With MS0, we obtain for TiIr2Ga (I4/mmm, tetragonal) a unit cell volume of 112.8 Å³ and a number of formula units Z of 2.

With DFT-PBE, we obtain for HfTi3Si3Ge (Pm, monoclinic) a cell volume V of 127.9 Å³ and a number of formula units Z of 1.

With DFT-HSE06, we obtain for B5PS4 (P3m1, trigonal) a unit cell volume of 148.3 Å³ and a number of atoms in the cell of 10.

Calculations on NbMo4Ir5 (P4/mmm, tetragonal) with DFT-r2SCAN yield a conventional cell volume (Z = 1) of 149.6 Å³ and a volume per atom of 14.96 Å³.

Calculations on AlBN2 (P3m1, trigonal) with PET-OMat-S (machine-learned potential) yield a unit cell volume (Z = 4) of 132.6 Å³.

With DFT-PBEsol, we obtain for Zn3BN3 (P4/mmm, tetragonal) a unit cell volume of 71.70 Å³, a number of atoms in the cell of 7 and a volume per atom of 10.24 Å³.

With PET-MAD-S 1.6 (machine-learned potential), we obtain for CsCl-type RuAl a unit cell volume of 26.48 Å³ and a number of formula units Z of 1.

With rev-vdW-DF2, we obtain for Pb2O3 (R-3) a unit cell volume (hexagonal axes) of 504.5 Å³ and a number of atoms in the cell of 30.

With MACE-MPA-0 (machine-learned potential), we obtain for NbO2 (Pbca) a unit-cell volume of 271.5 Å³, a number of atoms in the cell of 24 and a volume per atom of 11.31 Å³.

With PET-OMat-S (machine-learned potential), we obtain for spinel Zr3N4 a conventional cell volume of 768.7 Å³ and a number of atoms in the cell of 56.

Calculations on zinc-blende CdTe with LAK yield a unit cell volume (Z = 4) of 299.7 Å³.

With MACE-MPA-0 (machine-learned potential), we obtain for B20 CoSi (P213) a cell volume (Z = 4) of 85.90 Å³ and a volume per atom of 10.74 Å³.